r²SCAN predicts that La3Sn7 in Cmmm has a magnetic moment of 0.00 μB per formula unit.
r²SCAN predicts that BaSrCu2S3 in C2/c has a magnetic moment of 0.00 μB/formula unit.
PBE+U gives FeCrO3 in R-3 a M_tot of 2.0 μB per formula unit.
r²SCAN gives orthorhombic SrCuO2 a total spin moment per formula unit of 0.00 μB.
r²SCAN+U gives RbVP2O7 (rubidium vanadium(III) pyrophosphate) in P21/c, #14 (remark: the magnetic order is undecided) a net magnetic moment of 2.00 μB per formula unit.
r²SCAN+rVV10 predicts that Cs2OsO4 in Cmcm, #63 has a magnetic moment per formula unit of 0.00 μB.
r²SCAN+rVV10 gives LiBeP in P63mc, #186 a total spin moment of 0.00 μB/formula unit.
r²SCAN gives AuSiP in R3m, #160 a magnetic moment per formula unit of 0.00 μB.
r²SCAN gives Zr3AlO in Cmcm, #63 a magnetic moment per formula unit of 0.00 μB.
r²SCAN+U gives AgNiCo3O8 in C2/m a net magnetic moment per f.u. of 0.00 μB.
HSE06 gives Mg3SeS2 in Cc, #9 a magnetic moment of 0.00 μB/formula unit.
r²SCAN predicts that Sc3Mn2CuPb3 in Amm2, #38 (remark: another spin order may be lower) has a net magnetic moment of 7.54 μB per formula unit.